Laboratory data

compound, source, volume of the unit cell [Å³]
"Li (Im-3m, 2 atoms per cell)", measured, 42.55